First-principles data

C<sub>17</sub>H<sub>14</sub>O<sub>4</sub> in No. 2 by r2SCAN+rVV10 shifted to the HSE06 gap => refractive index in the long-wavelength limit 1.96, high-frequency dielectric constant 3.83, refractive index at a wavelength of 589 nm 2.16, long-wavelength birefringence 0.752, birefringence (λ = 589 nm) 1.122, energy at which direct absorption first reaches 1 per micrometre 2.67 eV
Sr<sub>2</sub>FeSbO<sub>6</sub> in No. 225 by r2SCAN+U shifted to the HSE06 gap => refractive index in the long-wavelength limit 2.01, high-frequency dielectric constant 4.05, refractive index at a wavelength of 589 nm 2.07, Abbe coefficient 22, energy at which direct absorption first reaches 1 per micrometre 3.90 eV, calculated absorption onset relative to the band gap 0.44 eV
Tl<sub>2</sub>CoGeO<sub>6</sub> in No. 146 by r2SCAN+U shifted to the HSE06 gap => refractive index in the long-wavelength limit 2.35, high-frequency dielectric constant 5.53, refractive index at a wavelength of 589 nm 2.57, long-wavelength birefringence 0.195, birefringence (λ = 589 nm) 0.179, energy at which direct absorption first reaches 1 per micrometre 1.93 eV
YPS<sub>4</sub> in No. 14 by r2SCAN+rVV10 shifted to the HSE06 gap => refractive index in the long-wavelength limit 2.28, high-frequency dielectric constant 5.22, refractive index at a wavelength of 589 nm 2.38, long-wavelength birefringence 0.132, birefringence (λ = 589 nm) 0.155, Abbe coefficient 18
K<sub>4</sub>CoMo<sub>4</sub>O<sub>15</sub> in No. 2 by r2SCAN+U shifted to the HSE06 gap => refractive index in the long-wavelength limit 1.92, high-frequency dielectric constant 3.70, refractive index at a wavelength of 589 nm 1.97, long-wavelength birefringence 0.037, birefringence (λ = 589 nm) 0.047, Abbe coefficient 26
CuPdP<sub>2</sub>O<sub>7</sub> in No. 5 by r2SCAN shifted to the HSE06 gap => refractive index in the long-wavelength limit 1.84, high-frequency dielectric constant 3.40, refractive index at a wavelength of 589 nm 1.90, long-wavelength birefringence 0.296, birefringence (λ = 589 nm) 0.349, Abbe coefficient 19
CsRbTcI<sub>6</sub> in No. 149 by r2SCAN+rVV10 shifted to the HSE06 gap => refractive index in the long-wavelength limit 2.04, high-frequency dielectric constant 4.17, refractive index at a wavelength of 589 nm 2.45, long-wavelength birefringence 0.052, birefringence (λ = 589 nm) 0.331, energy at which direct absorption first reaches 1 per micrometre 2.21 eV
CeSiBO<sub>5</sub> in No. 144 by r2SCAN+U shifted to the HSE06 gap => refractive index in the long-wavelength limit 1.71, high-frequency dielectric constant 2.92, refractive index at a wavelength of 589 nm 1.72, long-wavelength birefringence 0.007, birefringence (λ = 589 nm) 0.007, Abbe coefficient 82
BeBrF in No. 14 by r2SCAN+rVV10 shifted to the HSE06 gap => refractive index in the long-wavelength limit 1.63, high-frequency dielectric constant 2.66, refractive index at a wavelength of 589 nm 1.65, long-wavelength birefringence 0.157, birefringence (λ = 589 nm) 0.167, Abbe coefficient 51
CaPbGeO<sub>5</sub> in No. 15 by r2SCAN shifted to the HSE06 gap => refractive index in the long-wavelength limit 1.95, high-frequency dielectric constant 3.79, refractive index at a wavelength of 589 nm 2.01, long-wavelength birefringence 0.042, birefringence (λ = 589 nm) 0.044, Abbe coefficient 21
Ba2Ca2Bi2S in I4/mmm by r2SCAN+rVV10 shifted to the HSE06 gap => refractive index in the long-wavelength limit 3.06, high-frequency dielectric constant 9.35, refractive index at a wavelength of 589 nm 3.93, long-wavelength birefringence 0.184, birefringence (λ = 589 nm) 0.162, energy at which direct absorption first reaches 1 per micrometre 1.02 eV
Ac<sub>2</sub>CdCl<sub>8</sub> in No. 12 by r2SCAN+rVV10 shifted to the HSE06 gap => refractive index in the long-wavelength limit 1.83, high-frequency dielectric constant 3.36, refractive index at a wavelength of 589 nm 1.86, long-wavelength birefringence 0.082, birefringence (λ = 589 nm) 0.088, Abbe coefficient 40
Ti<sub>5</sub>O<sub>9</sub> in No. 1 by r2SCAN+U shifted to the HSE06 gap => refractive index in the long-wavelength limit 2.68, high-frequency dielectric constant 7.16, refractive index at a wavelength of 589 nm 2.26, long-wavelength birefringence 0.336, birefringence (λ = 589 nm) 0.250, energy at which direct absorption first reaches 1 per micrometre 1.22 eV
Rb3IrF6 in C2/m by r2SCAN shifted to the HSE06 gap + spin-orbit coupling => refractive index in the long-wavelength limit 1.50, high-frequency dielectric constant 2.26, refractive index at a wavelength of 589 nm 1.51, long-wavelength birefringence 0.006, birefringence (λ = 589 nm) 0.007, Abbe coefficient 77
CrUO<sub>4</sub> in No. 60 by r2SCAN+U shifted to the HSE06 gap => refractive index in the long-wavelength limit 2.25, high-frequency dielectric constant 5.06, refractive index at a wavelength of 589 nm 2.34, long-wavelength birefringence 0.097, birefringence (λ = 589 nm) 0.111, Abbe coefficient 18
YRuO<sub>3</sub> in No. 62 by r2SCAN shifted to the HSE06 gap => refractive index in the long-wavelength limit 2.91, high-frequency dielectric constant 8.47, refractive index at a wavelength of 589 nm 4.33, long-wavelength birefringence 0.256, birefringence (λ = 589 nm) 0.376, energy at which direct absorption first reaches 1 per micrometre 1.83 eV
Sr3Pd2O6 in C2/c by r2SCAN shifted to the HSE06 gap => refractive index in the long-wavelength limit 2.22, high-frequency dielectric constant 4.92, refractive index at a wavelength of 589 nm 2.32, long-wavelength birefringence 0.174, birefringence (λ = 589 nm) 0.205, Abbe coefficient 14
V<sub>5</sub>W<sub>3</sub>O<sub>20</sub> in No. 2 by r2SCAN+U shifted to the HSE06 gap => refractive index in the long-wavelength limit 2.25, high-frequency dielectric constant 5.06, refractive index at a wavelength of 589 nm 2.75, long-wavelength birefringence 0.161, birefringence (λ = 589 nm) 0.747, energy at which direct absorption first reaches 1 per micrometre 1.96 eV
TlAg<sub>5</sub>F<sub>6</sub> in No. 12 by r2SCAN shifted to the HSE06 gap => refractive index in the long-wavelength limit 2.01, high-frequency dielectric constant 4.03, refractive index at a wavelength of 589 nm 2.10, long-wavelength birefringence 0.043, birefringence (λ = 589 nm) 0.054, energy at which direct absorption first reaches 1 per micrometre 3.24 eV
Cs2AgGaF6 in Fm-3m by r2SCAN shifted to the HSE06 gap => refractive index in the long-wavelength limit 1.57, high-frequency dielectric constant 2.46, refractive index at a wavelength of 589 nm 1.58, Abbe coefficient 76, energy at which direct absorption first reaches 1 per micrometre 6.30 eV, calculated absorption onset relative to the band gap 1.42 eV
BiSc<sub>3</sub>(BO<sub>3</sub>)<sub>4</sub> in No. 155 by r2SCAN shifted to the HSE06 gap => refractive index in the long-wavelength limit 1.91, high-frequency dielectric constant 3.65, refractive index at a wavelength of 589 nm 1.95, long-wavelength birefringence 0.068, birefringence (λ = 589 nm) 0.072, Abbe coefficient 36
Nb<sub>2</sub>FePdSn<sub>2</sub> in No. 122 by r2SCAN shifted to the HSE06 gap => refractive index in the long-wavelength limit 4.68, high-frequency dielectric constant 21.9, refractive index at a wavelength of 589 nm 6.66, long-wavelength birefringence 0.021, birefringence (λ = 589 nm) 1.370, energy at which direct absorption first reaches 1 per micrometre 1.63 eV
C<sub>8</sub>H<sub>15</sub>F<sub>3</sub>N<sub>4</sub>O<sub>4</sub> in No. 4 by r2SCAN+rVV10 shifted to the HSE06 gap => refractive index in the long-wavelength limit 1.56, high-frequency dielectric constant 2.43, refractive index at a wavelength of 589 nm 1.57, long-wavelength birefringence 0.124, birefringence (λ = 589 nm) 0.131, Abbe coefficient 60
Be<sub>2</sub>Am<sub>2</sub>GeO<sub>7</sub> in No. 113 by r2SCAN shifted to the HSE06 gap => refractive index in the long-wavelength limit 1.93, high-frequency dielectric constant 3.72, refractive index at a wavelength of 589 nm 1.99, long-wavelength birefringence 0.094, birefringence (λ = 589 nm) 0.127, Abbe coefficient 16
YScSe<sub>3</sub> in No. 44 by r2SCAN+rVV10 shifted to the HSE06 gap => refractive index in the long-wavelength limit 2.68, high-frequency dielectric constant 7.16, refractive index at a wavelength of 589 nm 3.03, long-wavelength birefringence 0.090, birefringence (λ = 589 nm) 0.147, energy at which direct absorption first reaches 1 per micrometre 2.37 eV
C<sub>18</sub>H<sub>12</sub>BrN<sub>5</sub>O in No. 2 by r2SCAN+rVV10 shifted to the HSE06 gap => refractive index in the long-wavelength limit 1.82, high-frequency dielectric constant 3.31, refractive index at a wavelength of 589 nm 1.87, long-wavelength birefringence 0.129, birefringence (λ = 589 nm) 0.149, Abbe coefficient 20
PbSe in No. 186 by r2SCAN+rVV10 shifted to the HSE06 gap => refractive index in the long-wavelength limit 3.70, high-frequency dielectric constant 13.7, refractive index at a wavelength of 589 nm 4.86, long-wavelength birefringence 0.346, birefringence (λ = 589 nm) 0.583, energy at which direct absorption first reaches 1 per micrometre 0.75 eV [observed: PbSe (Fm-3m): refractive index = 4.49 (at 25000 nm); PbSe (rock-salt, Fm-3m): electronic permittivity = 25.2]
Cs<sub>5</sub>PtO<sub>2</sub>Se in No. 123 by r2SCAN+rVV10 shifted to the HSE06 gap => refractive index in the long-wavelength limit 1.90, high-frequency dielectric constant 3.63, refractive index at a wavelength of 589 nm 2.00, long-wavelength birefringence 0.113, birefringence (λ = 589 nm) 0.181, energy at which direct absorption first reaches 1 per micrometre 2.59 eV
(NH<sub>4</sub>)<sub>2</sub>NaFeF<sub>6</sub> in No. 225 by r2SCAN+U shifted to the HSE06 gap => refractive index in the long-wavelength limit 1.46, high-frequency dielectric constant 2.15, refractive index at a wavelength of 589 nm 1.48, Abbe coefficient 60, energy at which direct absorption first reaches 1 per micrometre 6.40 eV, calculated absorption onset relative to the band gap 1.16 eV
Ca3EuN2I2 in P3m1 by r2SCAN shifted to the HSE06 gap => refractive index in the long-wavelength limit 2.34, high-frequency dielectric constant 5.49, refractive index at a wavelength of 589 nm 2.41, long-wavelength birefringence 0.091, birefringence (λ = 589 nm) 0.064, energy at which direct absorption first reaches 1 per micrometre 1.74 eV
Ba<sub>4</sub>N<sub>2</sub>HI in No. 166 by r2SCAN+rVV10 shifted to the HSE06 gap => refractive index in the long-wavelength limit 2.35, high-frequency dielectric constant 5.53, refractive index at a wavelength of 589 nm 2.63, long-wavelength birefringence 0.015, birefringence (λ = 589 nm) 0.045, energy at which direct absorption first reaches 1 per micrometre 2.29 eV
K2NaAgCl4 in Imma by r2SCAN+rVV10 shifted to the HSE06 gap => refractive index in the long-wavelength limit 1.66, high-frequency dielectric constant 2.77, refractive index at a wavelength of 589 nm 1.69, long-wavelength birefringence 0.012, birefringence (λ = 589 nm) 0.014, Abbe coefficient 45